First-principles data

Compound & Method & Remark & Result \\
\hline
glassy Ni$_{70}$Si$_{30}$ & r²SCAN & a learned potential made the glass; this method failed its lab check & total thermal conductivity (100 K) 2.63 W/(m K); total thermal conductivity (150 K) 3.80 W/(m K); total thermal conductivity (200 K) 4.89 W/(m K); total thermal conductivity (250 K) 5.95 W/(m K); total thermal conductivity (400 K) 9.06 W/(m K); total thermal conductivity (500 K) 11.1 W/(m K) \\
Zr$_{51}$B$_{20}$Si$_{15}$P$_{14}$ glass & r²SCAN & a learned potential made the glass; this method failed its lab check & total thermal conductivity (600 K) 7.11 W/(m K) \\